Simulation summary

Formula	Space group	Method	Volume [Å3/atom]
Ba2CaMgPb2	P-4m2	r²SCAN	36.8